DFT results

Bi2Se2Cl7 in P4/n; r2SCAN+rVV10; electron mass (in the ab plane): 12 m_e; electron mass (along c): 41 m_e
LaCo in R-3m; HSEsol; density of states within about 0.2 eV of the Fermi level: 0.591 states/eV per atom; mean Fermi velocity: 2.295 10⁵ m/s
NH4Zn(HPO4)(H2PO4) in P21/c; r2SCAN+rVV10; elastic constant (C46): 6.9 GPa
BaPt2Cd4 in P42/mnm, Li_Cd, 1 out of 16; DFT-LDA; density of states within about 0.4 eV of the Fermi level: 0.371 states/eV per atom
Y2Pt4In3Si in P-4m2; r²SCAN; states at the Fermi level per eV per atom of its element (Y 4d): 0.52; states at the Fermi level per eV per atom of its element (Pt 5d): 0.17; states at the Fermi level per eV per atom of its element (In 5s): 0.036; states at the Fermi level per eV per atom of its element (In 5p): 0.30; states at the Fermi level per eV per atom of its element (Si 3p): 0.20
ilmenite cadmium metatitanate in R-3, temperature: 300, mass of: Cd, mass: 65.4; Boltzmann equation in r2SCAN+rVV10, with Cd's mass set to 65.4; share of the lattice thermal conductivity that is tunnelling between modes at 300 K by the Boltzmann equation in r2SCAN, with one element's mass changed: 5.95 %; share of the heat-carrying phonons' scattering that is by four-phonon collisions at 300 K by the Boltzmann equation in r2SCAN, with one element's mass changed: 6.6 %; free path beyond which half of the heat is carried at 300 K by the Boltzmann equation in r2SCAN, with one element's mass changed: 52.1 nm; lattice thermal conductivity along a at 300 K by the Boltzmann equation in r2SCAN, with one element's mass changed: 8.28 W/(m K); lattice thermal conductivity along b at 300 K by the Boltzmann equation in r2SCAN, with one element's mass changed: 8.28 W/(m K); lattice thermal conductivity along c at 300 K by the Boltzmann equation in r2SCAN, with one element's mass changed: 6.59 W/(m K)
AgGaSTe in Cc; OFR2; volume: 25.1 Å³/atom
Mg2CdZnS4 in I-42m, Li_Mg; r2SCAN with HSE06 band edges; zero phonon line (electron capture at charge 0): 2.60 eV; relaxation energy (electron capture at charge 0): 0.72 eV; mean phonon energy (electron capture at charge 0): 30 meV; lower bound on the Huang Rhys factor (electron capture at charge 0): 24.5; classical barrier to nonradiative capture (electron capture at charge 0): 1.21 eV; emission peak if radiative (electron capture at charge 0): 1.87 eV
cobalt phosphoselenide in P21/c, at 12 gigapascals; HSE; calculated band gap: 0.93 eV
C8H9I3O2Te in P-1; r2SCAN+rVV10; mean electron effective mass: 1.70 m_e
Cd2MgSeTe2 in C2; r²SCAN (remark: without LO-TO splitting); highest zone-center phonon frequency: 273 cm-1
cubic zinc monoselenide, Cl_Se-Al_Zn associate; HSE; binding energy (positive if they attract) (Al_Zn(+1) + Cl_Se(+1) → Al_Zn–Cl_Se(+2)): -0.51 eV
a-ZrO2 with a largely disordered PdZr metal gate, interfacial oxygen 2 nm⁻²; r²SCAN (remark: a learned potential made the glass); work function of the parted electrode: 3.624 eV; unrelaxed work of separation: 3.740 J/m²
Rb2LaBiS4 in P2/m; PBEsol+D3(BJ); volume: 27.7 Å³/atom
Li2PaIrO6 in R-3; r²SCAN; field gradient Vzz (Li): 0.143 ×10²¹ V/m²; field gradient's asymmetry (Li): 0.18; quadrupole coupling size (Li): 0.138 MHz; highest NQR line (Li): 0.070 MHz; field gradient Vzz (O): 8.39 ×10²¹ V/m²; field gradient's asymmetry (O): 0.25
CaNbSbO6 in P-31c; r²SCAN; calculated least direct gap: 3.41 eV; calculated band gap with spin-orbit coupling: 3.36 eV
SrPd2In in R-3m; GGA-PBEsol; formation energy: -0.61 eV/atom
B6NP5 in Pmm2, +3% biaxial strain in (001), no Poisson relaxation; DD-RSH-CAM; calculated smallest direct gap: 1.657 eV; median energy of the optical transitions: 6.970 eV
K4Mg3H10 in I4/mmm; r2SCAN + SOC; valence spin splitting: 0.00 meV; valence spin splitting coefficient α: 0.00 eV Å; conduction spin splitting: 0.00 meV; conduction spin splitting coefficient α: 0.00 eV Å
TiTaFe2 in P4/mmm; r2SCAN + SOC; magnetic anisotropy constant: 1.06 MJ/m³; magnetic anisotropy energy: 0.18 meV per magnetic atom; magnetic anisotropy field: 11 T; magnetic hardness parameter: 4.85; bound on the energy product: 11 kJ/m³; spin magnetisation: 0.24 T
Fe4PdPt in F-43m; r²SCAN (remark: metallic, and in good metals electrons carry most of the heat); bulk over shear modulus: 2.12; longitudinal sound speed: 5.26 km/s; transverse sound speed: 2.83 km/s; mean sound speed: 3.16 km/s; Debye temperature: 400 K; minimum lattice thermal conductivity: 1.1 W/(m K)
double perovskite barium magnesium tungstate, electrons as charge carriers; HSE06 + SOC; highest power factor over relaxation time (300 K): 18 ×10¹⁰ W/(m K² s); highest power factor over relaxation time (600 K): 43 ×10¹⁰ W/(m K² s); highest power factor over relaxation time (900 K): 55 ×10¹⁰ W/(m K² s)
BiInSe2(511) surface in C2/m; r2SCAN+rVV10 (remark: perhaps lowered by a distortion); surface energy: 0.38 J/m2
WSi2 (110)/1L InSe junction; r2SCAN+rVV10 (remark: the sheet didn't stay whole); unrelaxed work of separation: 1.11 J/m²; spacing: 2.61 Å; work function of the contact: 4.25 eV